Calculated properties

Stillinger-Weber (force field) gives CdHg4SeTe4 [R3m] (remark: without LO-TO splitting) a highest optical phonon frequency at Γ of 218 cm-1.

r2SCAN+SOC predicts that C16H28N2O16S2 [P-1] has a valence-band spin splitting of 0.00 meV, a VB spin-splitting coefficient α of 0.00 eV Å, a CB spin splitting of 0.00 meV and a conduction band spin splitting parameter αc of 0.00 eV Å.